DFT results

* Pm-3m RuAl(100) on I-42m Cu2HgGeS4(110): r²SCAN+rVV10 with HSE06 band edges (remark: this method failed a lab check: a barrier's change between two metals on one substrate) E$_{c}$ − E$_{F}$ at the interface 0.321 eV, E$_{F}$ − E$_{v}$ at the interface 0.762 eV
* film of Ir(111) on LaOBr(001): r²SCAN+rVV10 with HSE06 band edges E$_{c}$ − E$_{F}$ at the interface 2.29 eV
* cubic TiN(100)/tetragonal Sr$_{3}$Ti$_{2}$O$_{7}$(001) stack, fit 2: r²SCAN+rVV10 with HSE06 band edges (remark: this method failed a lab check: a barrier's change between two metals on one substrate) E$_{c}$ − E$_{F}$ at the interface 0.0775 eV, E$_{F}$ − E$_{v}$ at the interface 3.37 eV
* cubic Al(100)/tetragonal Sr$_{2}$ZnN$_{2}$(001) stack, fit 2: r²SCAN+rVV10 with HSE06 band edges (remark: this method failed a lab check: a barrier's change between two metals on one substrate) E$_{c}$ − E$_{F}$ at the interface 0.245 eV, E$_{F}$ − E$_{v}$ at the interface 1.38 eV
* P63/mcm Ti5Si3(10-10) on F-43m AlSb(110): r²SCAN+rVV10 with HSE06 band edges (remark: this method failed a lab check: a barrier's change between two metals on one substrate) E$_{c}$ − E$_{F}$ at the interface 1.10 eV, E$_{F}$ − E$_{v}$ at the interface 0.45 eV
* film of Ni(001) on ZnO(10−10): r²SCAN+rVV10 with HSE06 band edges E$_{c}$ − E$_{F}$ at the interface 0.24 eV; vs observed: Ni on ZnO: Schottky barrier for electrons = 0.613 eV (film, I-V characteristics)
* Tb/CdSe(10-10): r²SCAN with HSE06 band edges (remark: this method failed a lab check: a barrier's change between two contacts on one III–V crystal; this method failed a lab check: a barrier's change between two nitrides or other such compounds on Si or Ge; 4f levels left out) E$_{c}$ − E$_{F}$ at the interface -0.317 eV, E$_{F}$ − E$_{v}$ at the interface 1.73 eV
* P6/mmm ZrB2(10-11) on P42/mnm MgF2(110): r²SCAN+rVV10 with HSE06 band edges (remark: this method failed a lab check: a barrier's change between two metals on one substrate) E$_{c}$ − E$_{F}$ at the interface 2.49 eV, E$_{F}$ − E$_{v}$ at the interface 7.14 eV
* Zr$_{5}$Te$_{4}$/diamond(001): r²SCAN with HSE06 band edges (remark: this method failed its lab check) E$_{c}$ − E$_{F}$ at the interface 3.90 eV, E$_{F}$ − E$_{v}$ at the interface 1.39 eV
* interface between La$_{0.8}$Ti$_{0.2}$O$_{1.6}$ and GaN: r²SCAN with hybrid band edges (remark: a learned potential made the glass; this method failed a lab check: barrier for electrons) ΔE$_{c}$ (insulator relative to the semiconductor) 1.83 eV
* W in place of Ti at the interface of TiN(001) on Si(001), 1.35×10¹⁴ per cm²: DFT-HSE06 (remark: this method puts another site lower; an idealized interface; the same calculation in r2SCAN failed its lab check) electron SBH 0.65 eV, SBH for holes 0.50 eV
* cubic Au(100)/cubic MgO(100) stack: r²SCAN+rVV10 with HSE06 band edges (remark: this method failed a lab check: a barrier's change between two metals on one substrate) E$_{c}$ − E$_{F}$ at the interface 3.65 eV, E$_{F}$ − E$_{v}$ at the interface 3.04 eV
* TiS/α-Ga$_{2}$O$_{3}$(0001): r²SCAN with HSE06 band edges (remark: this method failed its lab check) E$_{c}$ − E$_{F}$ at the interface 0.08 eV, E$_{F}$ − E$_{v}$ at the interface 4.54 eV
* monolayer GaTe on a NiTe$_{2}$ electrode: r²SCAN+rVV10 with HSE06 band edges (remark: this method failed a lab check: a barrier's change between two contacts, against spectra) E$_{c}$ − E$_{F}$ at the interface 0.898 eV, E$_{F}$ − E$_{v}$ at the interface 1.225 eV
* Fd-3m YNi2(111) on F-43m BP(110): r²SCAN+rVV10 with HSE06 band edges (remark: this method failed a lab check: a barrier's change between two metals on one substrate) E$_{c}$ − E$_{F}$ at the interface 1.28 eV, E$_{F}$ − E$_{v}$ at the interface 0.668 eV
* hexagonal YSi$_{2}$(10-10)/cubic BAs(110) stack: r²SCAN+rVV10 with HSE06 band edges (remark: this method failed a lab check: a barrier's change between two metals on one substrate) E$_{c}$ − E$_{F}$ at the interface 1.12 eV, E$_{F}$ − E$_{v}$ at the interface 0.634 eV
* monoclinic Ni$_{3}$Sn$_{4}$(20-1)/hexagonal CaIn$_{2}$P$_{2}$(0001) stack: r²SCAN+rVV10 with HSE06 band edges (remark: this method failed a lab check: a barrier's change between two metals on one substrate) E$_{c}$ − E$_{F}$ at the interface 1.11 eV, E$_{F}$ − E$_{v}$ at the interface 0.03 eV
* P-3m1 PtSe2(0001) on F-43m BN(110): r²SCAN+rVV10 with HSE06 band edges (remark: this method failed a lab check: a barrier's change between two metals on one substrate) E$_{c}$ − E$_{F}$ at the interface 2.67 eV, E$_{F}$ − E$_{v}$ at the interface 3.12 eV
* hexagonal TaB$_{2}$(10-11)/hexagonal Al$_{5}$C$_{3}$N(0001) stack: r²SCAN+rVV10 with HSE06 band edges (remark: this method failed a lab check: a barrier's change between two metals on one substrate) E$_{c}$ − E$_{F}$ at the interface 0.570 eV, E$_{F}$ − E$_{v}$ at the interface 1.73 eV
* As substituting for Si at the type-A CoSi$_{2}$(111)/Si(111) interface, 1.95×10¹⁴/cm²: DFT-HSE06 (remark: an idealized interface; the same calculation in r2SCAN failed its lab check) electron SBH 0.16 eV, SBH for holes 1.00 eV
* cubic LaPd$_{3}$(100)/cubic LiI(100) stack: r²SCAN+rVV10 with HSE06 band edges (remark: this method failed a lab check: a barrier's change between two metals on one substrate) E$_{c}$ − E$_{F}$ at the interface 2.90 eV, E$_{F}$ − E$_{v}$ at the interface 2.06 eV
* TiSi$_{2}$(010) (Cmcm)/cubic CsHgF$_{3}$(100) stack: r²SCAN+rVV10 with HSE06 band edges (remark: this method failed a lab check: a barrier's change between two metals on one substrate) E$_{c}$ − E$_{F}$ at the interface -0.0918 eV, E$_{F}$ − E$_{v}$ at the interface 2.42 eV
* tetragonal CoPt(001)/cubic SrTiO$_{3}$(100) stack: r²SCAN+rVV10 with HSE06 band edges (remark: this method failed a lab check: a barrier's change between two metals on one substrate) E$_{c}$ − E$_{F}$ at the interface 0.67 eV, E$_{F}$ − E$_{v}$ at the interface 2.67 eV
* Nb$_{3}$Os/H-terminated diamond(110): r²SCAN with HSE06 band edges (remark: this method failed its lab check) E$_{c}$ − E$_{F}$ at the interface 4.70 eV, E$_{F}$ − E$_{v}$ at the interface 0.59 eV